Calculated properties

Crystal & Case & Theory & r²SCAN adsorption energy of H$_2$O [eV] & r²SCAN adsorption energy of NH$_3$ [eV] & ΔE$_{ad}$(H$_2$O) − ΔE$_{ad}$(NH$_3$) from DFT with r²SCAN [eV] \\
\hline
B2 MnNi & (110) facet & r2SCAN meta-GGA & -0.57 & -0.83 & 0.258 \\